Simulation summary

crystal & symmetry & system & theory & result \\
\hline
ordered Ta0.5Nb0.5SiN3 & Pbcn & - & DFT-r2SCAN & calculated density 5.93 g/cm^3; formation energy with respect to competing phases 94 meV/atom; cohesion energy 6.38 eV per atom \\
Y3Au2Ga7 & Cmmm & - & DFT-r2SCAN & gallium 4p occupation number per atom 2.2; normalized first moment of the occupied Ga 4p projected density of states about EF -3.29 eV \\
RhGe4 & P3121 & - & DFT-r2SCAN & rhodium 4d occupation number per atom 8.3; normalized first moment of the occupied Rh 4d projected density of states about EF -3.35 eV; germanium 4s occupation number per atom 1.5; normalized first moment of the occupied Ge 4s projected density of states about EF -8.27 eV; germanium 4p occupation number per atom 2.5; normalized first moment of the occupied Ge 4p projected density of states about EF -3.87 eV \\
CsKSn2O3 & R-3m & - & r2SCAN+rVV10 & heat of formation -1.61 eV per atom \\
SbTeSe4 & C2 & - & r2SCAN+D3(BJ) & heat of formation -0.09 eV per atom \\
Mn3Zn22 & C2/m & - & DFT-r2SCAN & Bader volume averaged over Mn sites 12.4 Å^3; Bader volume averaged over Zn sites 14.7 Å^3 \\
BaBO3 & P1 & - & HSE06+BSE & Eb^exc of the direct-exciton ground state 3.278 eV \\
CaPbTe2 & P4/mmm & - & DFT-HSE06 & calculated density 6.196 g/cm^3; average distance from each atom to its closest neighbor 3.228 Å; unit-cell edge length a 4.566 Å; lattice parameter c 6.460 Å; average distance from the Pb site to its 6 nearest neighbors 3.229 Å \\
haidingerite (CaHAsO4·H2O) & - & F_O, 8d site (0.11, 0.01, 0.66), growth conditions most favorable to the defect & r2SCAN+rVV10 with HSE06 band edges & defect formation energy of the +1 charge state for EF at the valence band edge -2.13 eV; defect formation energy of the 0 charge state for EF at the valence band edge 2.34 eV; defect formation energy of the -1 charge state for EF at the valence band edge 5.35 eV \\
LaMgBi3 & Pbcm & - & r2SCAN+rVV10 & maximum ρλ over the transport axes 77.6 ×10⁻¹⁶ Ω m² \\
Y2MnFeO6 & P21/c & - & r2SCAN+U & calculated density 5.65 g/cm^3; formation energy with respect to competing phases 20 meV/atom \\
MgCuIn & Pnma & - & DFT-r2SCAN & 3d-projected local density of states at the Fermi level per eV per copper atom 0.073; 5s-projected local density of states at the Fermi level per eV per indium atom 0.061; 5p-projected local density of states at the Fermi level per eV per indium atom 0.60 \\